With r2SCAN+rVV10, we obtain for the 2D heterostructure SnS$_2$/MoSeS a binding energy of 14.81 meV/Å², a spacing of 3.353 Å and an interface dipole of -0.034 eV.

With r2SCAN+U, we obtain for Mn3TeO8 [Cmc21] an electron effective mass of 6.20 m_e.

Calculations on Bi5MnFe4O15 [P1] with r2SCAN+U yield an electrons per atom (filled shells, Bi 6s) of 1.8, a band centre from the valence band top (filled shells, Bi 6s) of -8.82 eV, an electrons per atom (filled shells, Bi 6p) of 1.3, a band centre from the valence band top (filled shells, Bi 6p) of -4.06 eV, an electrons per atom (filled shells, Mn 3d) of 4.9 and a band centre from the valence band top (filled shells, Mn 3d) of -3.55 eV.

Calculations on Ba$_3$Ca$_2$As$_4$ [C2/m] with r2SCAN+rVV10 yield a permittivity at 633 nm (ε1) of 13 and a permittivity at 633 nm (ε2) of 2.8.